Simulation summary

PBE+D3(BJ) predicts that L12 Ru3Nb has a unit-cell volume of 57.45 Å³ and a number of formula units Z of 1.
r2SCAN meta-GGA predicts that Zn2Na2AsP in P-4m2 has a volume of the unit cell of 117.4 Å³, a number of atoms in the cell of 6 and a volume per atom of 19.56 Å³.
r²SCAN+rVV10 predicts that SnHgCuAgTe4 in I-4 has a cell volume V (16 atoms) of 503.0 Å³.
r2SCAN meta-GGA predicts that Sb5P6O24 in P1 has a cell volume of 514.5 Å³ and a number of formula units Z of 1.
PBE+U gives In6VGe2O9 in I4/mmm a volume of the unit cell (36 atoms) of 570.6 Å³.
r2SCAN meta-GGA predicts that AlGaIn3P5 in Cm has a unit cell volume of 469.1 Å³ and a number of formula units Z of 2.
r²SCAN+U gives ZrMnO3 in R3c a unit cell volume (hexagonal axes, 30 atoms) of 366.6 Å³ and a volume per atom of 12.22 Å³.
PET-OMat-S (machine-learned potential) predicts that iron digermanide in I4/mcm has a volume of the conventional unit cell of 174.7 Å³ and a number of formula units Z of 4.
r2SCAN meta-GGA gives MoZrSi2 in Pmc21 a unit-cell volume (8 atoms) of 126.3 Å³.
SevenNet-0 (machine-learned potential) gives TaTiBa2O6 in P4/mmm a unit cell volume (10 atoms) of 137.4 Å³ and a volume per atom of 13.74 Å³.
r²SCANh gives GaAs3O6 in Cmc21 a conventional cell volume of 620.8 Å³, a number of formula units Z of 4 and a volume per atom of 15.52 Å³.
r²SCAN+rVV10 predicts that CsPb2InO6 in C2/m has a unit cell volume (Z = 2) of 406.2 Å³.